Simulation summary

## Ca2Co3O8 (space group No. 2)
r²SCAN+U results
volume of the unit cell: 144.2 Å³
number of atoms in the cell: 13

## La4PN2 (space group Cmcm)
DFT (r2SCAN) results
unit cell volume (Z = 4): 627.8 Å³

## Sc7HfO4N4 (space group No. 123)
DFT (r2SCAN) results
unit cell volume (16 atoms): 178.7 Å³

## LaPtBi2 (space group No. 129)
rev-vdW-DF2 results
cell volume (8 atoms): 217.3 Å³

## Mg3Y2Lu2Co2 (space group P2/m)
hybrid DFT (HSE06) results
unit cell volume: 210.7 Å³
number of formula units Z: 1

## Ba (space group Fm-3m)
PET-OMAD-S (machine-learned potential) results
cell volume V: 234.5 Å³
number of atoms in the cell: 4
volume per atom: 58.61 Å³

## AgNiCu2Al4 (space group No. 47)
DFT (PBE) results
volume of the unit cell (Z = 1): 110.6 Å³

## Fe4S2TeSe (space group P-6m2)
DFT (PBEsol) results
cell volume V: 108.0 Å³
number of formula units Z: 1